DFT results

Formula & Symmetry & System & Functional & Remark & Result \\
\hline
alpha-quartz-type boron arsenate & - & H interstitial, in the growth that favours it most & r2SCAN with HSE06 band edges & - & defect formation energy ΔH_D,q (q = +1, E_F = E_V) -2.01 eV; defect formation energy ΔH_D,q (q = 0, E_F = E_V) 2.22 eV; defect formation energy ΔH_D,q (q = -1, E_F = E_V) 5.97 eV \\
AgGaP2Se6 & P-31c, trigonal & O on the Se site, in the growth that favours it most & r2SCAN+rVV10 with HSE06 band edges & - & defect formation energy ΔH_D,q (q = +1, E_F = E_V) 0.85 eV; defect formation energy ΔH_D,q (q = 0, E_F = E_V) 0.96 eV; defect formation energy ΔH_D,q (q = -1, E_F = E_V) 2.59 eV; defect formation energy ΔH_D,q (q = -2, E_F = E_V) 4.20 eV \\
α-germanium & - & Co interstitial, in the growth that favours it most & r2SCAN with HSE06 band edges & - & defect formation energy ΔH_D,q (q = +1, E_F = E_V) 2.06 eV; defect formation energy ΔH_D,q (q = -1, E_F = E_V) 3.57 eV \\
Sr5CaAl2O8F2 & Fmm2 & La on Sr's site, site 8d at 0.17 0 0.34, in the growth that favours it most & r2SCAN with HSE06 band edges & further charges may be stable & defect formation energy ΔH_D,q (q = +1, E_F = E_V) -3.36 eV; defect formation energy ΔH_D,q (q = -1, E_F = E_V) 8.22 eV \\
Ag2MgGeO4 & I-4, tetragonal & Sr on the Ag site, site 2c at 0 0.5 0.25, in equilibrium with the phases into which the crystal would decompose & r2SCAN with HSE06 band edges & further charges may be stable & defect formation energy ΔH_D,q (q = +1, E_F = E_V) -0.33 eV; defect formation energy ΔH_D,q (q = 0, E_F = E_V) 1.60 eV \\
ordered Zr0.75Ti0.25O2 & I-42m, tetragonal & antisite Zr on the Ti sublattice, in the growth that favours it most & r2SCAN with HSE06 band edges & - & defect formation energy ΔH_D,q (q = +2, E_F = E_V) -1.46 eV; defect formation energy ΔH_D,q (q = 0, E_F = E_V) 0.20 eV \\
Y3TaO7 & C2221, orthorhombic & vacancy on the Y sublattice, site 4a at -0.03 0 0, in the growth that favours it most & r2SCAN with HSE06 band edges & - & defect formation energy ΔH_D,q (q = +2, E_F = E_V) 3.82 eV; defect formation energy ΔH_D,q (q = +1, E_F = E_V) 4.65 eV; defect formation energy ΔH_D,q (q = 0, E_F = E_V) 5.41 eV; defect formation energy ΔH_D,q (q = -2, E_F = E_V) 7.62 eV; defect formation energy ΔH_D,q (q = -3, E_F = E_V) 9.00 eV \\
Rb2Li2SiO4 & P-1, triclinic & antisite Li on the Si sublattice, in the growth that favours it most & r2SCAN with HSE06 band edges & further charges may be stable & defect formation energy ΔH_D,q (q = 0, E_F = E_V) 2.50 eV; defect formation energy ΔH_D,q (q = -1, E_F = E_V) 4.40 eV; defect formation energy ΔH_D,q (q = -2, E_F = E_V) 7.77 eV; defect formation energy ΔH_D,q (q = -3, E_F = E_V) 11.87 eV \\
ordered GaSb0.5As0.5 & I-42d, tetragonal & Sb self-interstitial, in the growth that favours it most & r2SCAN+rVV10 with HSE06 band edges & - & defect formation energy ΔH_D,q (q = 0, E_F = E_V) 3.80 eV; defect formation energy ΔH_D,q (q = -3, E_F = E_V) 7.58 eV \\
Pb2ZrTiO6 & R3m & interstitial H, in the growth that favours it most & r2SCAN with HSE06 band edges & - & defect formation energy ΔH_D,q (q = +1, E_F = E_V) -1.18 eV; defect formation energy ΔH_D,q (q = -1, E_F = E_V) 5.07 eV \\
monoclinic Y2O3 & C2/m & Ca on Y's site, site 4i at 0.19 0 0.14, in the growth that favours it most & r2SCAN with HSE06 band edges & - & defect formation energy ΔH_D,q (q = 0, E_F = E_V) 1.65 eV; defect formation energy ΔH_D,q (q = -1, E_F = E_V) 2.48 eV \\
LiTbSe2 & R-3m, rhombohedral & N on the Se site, in the growth that favours it most & r2SCAN with HSE06 band edges & further charges may be stable & defect formation energy ΔH_D,q (q = 0, E_F = E_V) 2.25 eV; defect formation energy ΔH_D,q (q = -1, E_F = E_V) 2.43 eV \\
rock-salt aluminum nitride & - & Si on the N site, in the growth that favours it most & r2SCAN with HSE06 band edges & further charges may be stable & defect formation energy ΔH_D,q (q = +3, E_F = E_V) 4.40 eV; defect formation energy ΔH_D,q (q = +2, E_F = E_V) 5.74 eV; defect formation energy ΔH_D,q (q = +1, E_F = E_V) 7.40 eV; defect formation energy ΔH_D,q (q = 0, E_F = E_V) 9.46 eV; defect formation energy ΔH_D,q (q = -1, E_F = E_V) 11.93 eV \\
α-NaFeO2-type SrHfN2 & R-3m, rhombohedral & antisite Sr on the Hf sublattice, in the growth that favours it most & r2SCAN with HSE06 band edges & - & defect formation energy ΔH_D,q (q = -2, E_F = E_V) 4.39 eV \\
rhombohedral lanthanum aluminate & - & Si on the Al site, in the growth that favours it most & r2SCAN with HSE06 band edges & further charges may be stable & defect formation energy ΔH_D,q (q = +1, E_F = E_V) -2.96 eV \\
Sr2VN3 & C2/c & Sr vacancy, site 8f at 0.25 0.2 0.85, in the growth that favours it most & r2SCAN with HSE06 band edges & - & defect formation energy ΔH_D,q (q = +1, E_F = E_V) 3.41 eV; defect formation energy ΔH_D,q (q = -2, E_F = E_V) 5.17 eV \\